Lu2SnO4 (Immm)
functional: r2SCAN+rVV10
unit-cell volume: 209.2 Å³
number of formula units Z: 2